First-principles data

r²SCAN gives TaB [Cmcm] a constant-volume heat capacity at 50 K of 4.8 J/(mol K), a constant-volume heat capacity at 100 K of 15.8 J/(mol K), a constant-volume heat capacity at 200 K of 28.8 J/(mol K), a constant-volume heat capacity at 298 K of 37.0 J/(mol K), a constant-volume heat capacity at 600 K of 45.8 J/(mol K) and a constant-volume heat capacity at 1000 K of 48.4 J/(mol K). As measured, TaB (Cmcm) has a heat capacity of 47.34 J/(mol K) (CrB type).

r2SCAN+rVV10 gives Sn<sub>4</sub>SeS<sub>5</sub> [C2/m] a constant-volume heat capacity at 50 K of 86 J/(mol K), a constant-volume heat capacity at 100 K of 166 J/(mol K), a constant-volume heat capacity at 200 K of 221 J/(mol K), a constant-volume heat capacity at 298 K of 236 J/(mol K), a constant-volume heat capacity at 600 K of 246 J/(mol K) and a constant-volume heat capacity at 1000 K of 248 J/(mol K).

r2SCAN+rVV10 predicts that KLiTiSe<sub>3</sub> [C2/c] has a constant-volume heat capacity at 50 K of 55.8 J/(mol K), a constant-volume heat capacity at 100 K of 98.4 J/(mol K), a constant-volume heat capacity at 200 K of 130.2 J/(mol K), a constant-volume heat capacity at 298 K of 139.8 J/(mol K), a constant-volume heat capacity at 600 K of 147.0 J/(mol K) and a constant-volume heat capacity at 1000 K of 148.8 J/(mol K).

r²SCAN predicts that BiSiF<sub>7</sub> [P2<sub>1</sub>] has a constant-volume heat capacity at 50 K of 39.6 J/(mol K), a constant-volume heat capacity at 100 K of 83.7 J/(mol K), a constant-volume heat capacity at 200 K of 144.0 J/(mol K), a constant-volume heat capacity at 298 K of 176.4 J/(mol K), a constant-volume heat capacity at 600 K of 209.7 J/(mol K) and a constant-volume heat capacity at 1000 K of 218.7 J/(mol K).

r²SCAN predicts that MnGaGe [P4/nmm] has a constant-volume heat capacity at 50 K of 23.4 J/(mol K), a constant-volume heat capacity at 100 K of 50.1 J/(mol K), a constant-volume heat capacity at 200 K of 66.9 J/(mol K), a constant-volume heat capacity at 298 K of 71.1 J/(mol K), a constant-volume heat capacity at 600 K of 73.8 J/(mol K) and a constant-volume heat capacity at 1000 K of 74.4 J/(mol K).

r²SCAN gives Zr<sub>5</sub>Ge<sub>4</sub> [P4<sub>1</sub>2<sub>1</sub>2] a constant-volume heat capacity at 50 K of 53.1 J/(mol K), a constant-volume heat capacity at 100 K of 137.7 J/(mol K), a constant-volume heat capacity at 200 K of 195.3 J/(mol K), a constant-volume heat capacity at 298 K of 210.6 J/(mol K), a constant-volume heat capacity at 600 K of 221.4 J/(mol K) and a constant-volume heat capacity at 1000 K of 223.2 J/(mol K).

r²SCAN gives Ca<sub>2</sub>Ru<sub>3</sub>O<sub>8</sub> [C2/m] a constant-volume heat capacity at 50 K of 30 J/(mol K), a constant-volume heat capacity at 100 K of 91 J/(mol K), a constant-volume heat capacity at 200 K of 194 J/(mol K), a constant-volume heat capacity at 298 K of 248 J/(mol K), a constant-volume heat capacity at 600 K of 302 J/(mol K) and a constant-volume heat capacity at 1000 K of 316 J/(mol K).

r2SCAN+rVV10 predicts that LaCuTe<sub>2</sub> [P2/m] has a constant-volume heat capacity at 50 K of 50.4 J/(mol K), a constant-volume heat capacity at 100 K of 81.2 J/(mol K), a constant-volume heat capacity at 200 K of 94.4 J/(mol K), a constant-volume heat capacity at 298 K of 97.2 J/(mol K), a constant-volume heat capacity at 600 K of 99.2 J/(mol K) and a constant-volume heat capacity at 1000 K of 99.6 J/(mol K).

r²SCAN predicts that Mg<sub>7</sub>SiN<sub>6</sub> [Ibam] has a constant-volume heat capacity at 50 K of 15 J/(mol K), a constant-volume heat capacity at 100 K of 73 J/(mol K), a constant-volume heat capacity at 200 K of 186 J/(mol K), a constant-volume heat capacity at 298 K of 251 J/(mol K), a constant-volume heat capacity at 600 K of 318 J/(mol K) and a constant-volume heat capacity at 1000 K of 337 J/(mol K).

r²SCAN gives EuCuP [P63/mmc] a constant-volume heat capacity at 50 K of 24.3 J/(mol K), a constant-volume heat capacity at 100 K of 48.6 J/(mol K), a constant-volume heat capacity at 200 K of 65.4 J/(mol K), a constant-volume heat capacity at 298 K of 70.2 J/(mol K), a constant-volume heat capacity at 600 K of 73.5 J/(mol K) and a constant-volume heat capacity at 1000 K of 74.4 J/(mol K).

r²SCAN predicts that CaZn<sub>2</sub>Ti<sub>2</sub>O<sub>7</sub> [Imm2] has a constant-volume heat capacity at 50 K of 34 J/(mol K), a constant-volume heat capacity at 100 K of 95 J/(mol K), a constant-volume heat capacity at 200 K of 184 J/(mol K), a constant-volume heat capacity at 298 K of 230 J/(mol K), a constant-volume heat capacity at 600 K of 277 J/(mol K) and a constant-volume heat capacity at 1000 K of 292 J/(mol K).

r2SCAN+rVV10 predicts that Ag<sub>2</sub>CdSnTe<sub>4</sub> [I-42m] has a constant-volume heat capacity at 50 K of 108.0 J/(mol K), a constant-volume heat capacity at 100 K of 163.2 J/(mol K), a constant-volume heat capacity at 200 K of 188.8 J/(mol K), a constant-volume heat capacity at 298 K of 194.4 J/(mol K), a constant-volume heat capacity at 600 K of 198.4 J/(mol K) and a constant-volume heat capacity at 1000 K of 199.2 J/(mol K).